Simulation summary

Compound  Symmetry  Case  Method  E_f(q = 0, EF = E_VBM) [eV]  E_f(q = -2, EF = E_VBM) [eV]
tin(IV) iodate  P-1  O_i center, in equilibrium with the phases into which the crystal would decompose  r2SCAN+rVV10 with HSE06 band edges  1.72  6.12